Computed values

PBE predicts that Al5Cu2Ni3 intermetallic (C2/m) has a volume of the unit cell (20 atoms) of 267.3 Å³.
MACE-MPA-0 (machine-learned potential) gives B2 C2 Sr1 (P4/mbm) a volume of the unit cell (10 atoms) of 116.3 Å³.
PBEsol predicts that AgCu2 intermetallic (P6_3/mmc) has a volume of the unit cell (Z = 2) of 79.84 Å³.
PBEsol predicts that Cd3 S1 Se2 (P-3m1) has a volume of the unit cell (Z = 1) of 128.9 Å³.
HSE06 predicts that CrRh3O6 (chromium rhodium oxide) (P2_1/c) has a volume of the unit cell of 399.6 Å³ and a number of atoms in the cell of 40.
LDA predicts that In2GaBAs4 (Pmm2) has a volume of the unit cell (Z = 1) of 175.9 Å³.
r2SCAN predicts that N3 P1 Si1 (Amm2) has a volume of the unit cell of 108.0 Å³, a number of atoms in the cell of 10 and a volume per atom of 10.80 Å³.
PBEsol gives MnSi6 (manganese silicide) (Cmcm) a volume of the unit cell of 378.1 Å³ and a number of atoms in the cell of 28.